Simulation summary

Formula	Space group	Method	Result
Ni3RhPt4	I4/mmm, #139	r²SCAN	Bader volume averaged over Ni sites 9.9 Å3; Bader volume averaged over Rh sites 13.8 Å3; Bader volume averaged over Pt sites 16.2 Å3
CaIrZnIn	Cmc21, #36	r²SCAN	Bader volume averaged over Ca sites 13.9 Å3; Bader volume averaged over Ir sites 27.1 Å3; Bader volume averaged over Zn sites 17.7 Å3; Bader volume averaged over In sites 23.7 Å3